Computed values

SrCaCu₂Si₂ (#164) by r²SCAN → avg. Bader charge (Sr) 1.38 e, avg. Bader charge (Ca) 1.43 e, avg. Bader charge (Cu) -0.62 e, avg. Bader charge (Si) -0.78 e
Y₅Ga₂Sn (#140) by r²SCAN → EFG V_zz (Ga) 5.55 ×10²¹ V/m², quadrupole asymmetry parameter for gallium 0.65, modulus of the gallium nuclear quadrupole coupling e²Qq/h 22.9 MHz, highest ν_NQR(Ga) 12.3 MHz, EFG V_zz (Sn) 1.98 ×10²¹ V/m², quadrupole asymmetry parameter for tin 0.00
Zn₄SSe₂Te (#115) by GGA-PBEsol → θ_D from the mean sound velocity 272.6 K
Cu2MgGeSSe3 (Cm), at 2 GPa by GGA-PBEsol → mean atomic volume 20.8 Å³ per atom
MnGa₂Br₈ (#12) by r2SCAN+U+rVV10 shifted to the HSE06 gap → long-wavelength limit of the optical refractive index n_∞ 1.88, high-frequency dielectric constant ε_∞ 3.55, n(589 nm) 1.93, Δn (long-wavelength limit) 0.072, Δn(589 nm) 0.080, V-number 27
C₃H₆KNO₅ (#14) by r2SCAN+rVV10 → energy above the hull (EAH) 193 meV atom⁻¹, cohesive energy E_c 4.45 eV/atom, theoretical density 1.88 g/cm^3
Cr₂(PO₄)(P₂O₇) (#15) by r2SCAN+U → EFG V_zz (Cr) 2.43 ×10²¹ V/m², quadrupole asymmetry parameter for chromium 0.22, modulus of the chromium nuclear quadrupole coupling e²Qq/h 8.81 MHz, highest ν_NQR(Cr) 4.44 MHz
DyCuS2 (Pnma) by r²SCAN → vibrational Helmholtz free energy at 50 K 32 meV atom⁻¹, vibrational Helmholtz free energy at 100 K 27 meV atom⁻¹, vibrational Helmholtz free energy at 200 K 7 meV atom⁻¹, vibrational Helmholtz free energy at 298 K -23 meV atom⁻¹, vibrational Helmholtz free energy at 600 K -160 meV atom⁻¹, vibrational Helmholtz free energy at 1000 K -400 meV atom⁻¹